Hf2TiS6 (C2/m, No. 12); r2SCAN+D3(BJ); unit-cell volume: 380.7 Å³; number of atoms in the cell: 18
AgCu2 (I4/mmm, No. 139); EAM (force field); unit-cell volume: 82.05 Å³; number of formula units Z: 2; volume per atom: 13.68 Å³
BaAgNaSe2 (Cmme, No. 67); DFT-HSE06; unit-cell volume (20 atoms): 543.2 Å³
InGeSb2 (R-3m); DFT-r2SCAN; unit-cell volume (hexagonal axes, Z = 3): 313.5 Å³
Pt2GeSi (Pmn21, No. 31); PET-OMAD-S (machine-learned potential); unit-cell volume: 124.0 Å³; number of atoms in the cell: 8
CrNiIrPt (Pmmm, No. 47); DFT-r2SCAN; unit-cell volume: 53.02 Å³; number of formula units Z: 1
Cd2ZnO3 (Imm2, No. 44); DFT-HSE06; unit-cell volume: 176.4 Å³; number of formula units Z: 2
LaAuO2F2 (C2/c, No. 15); DFT-r2SCAN; unit-cell volume: 362.4 Å³; number of formula units Z: 4
BeO (F-43m); PBEsol+D3(BJ); unit-cell volume (Z = 4): 54.09 Å³
Cd2Ge2PAs3 (C2); vdW-DF-C09; unit-cell volume: 395.1 Å³; number of atoms in the cell: 16
Mg3AgCu2 (P4/mmm, No. 123); DFT-PBEsol; unit-cell volume (6 atoms): 95.66 Å³
YRhGa3Ge (Cmcm, No. 63); DFT-r2SCAN; unit-cell volume (24 atoms): 427.9 Å³
YAg3B (Pm-3m, No. 221); DFT-PBEsol; unit-cell volume (Z = 1): 86.37 Å³
Cs2AuAs (Cmcm, No. 63); AM05; unit-cell volume (Z = 4): 587.6 Å³
Ta4Si (Fmmm); DFT-r2SCAN; unit-cell volume (280 atoms): 4771 Å³; volume per atom: 17.04 Å³
InSe (I4/mmm); DFT-r2SCAN; unit-cell volume: 200.6 Å³; number of formula units Z: 4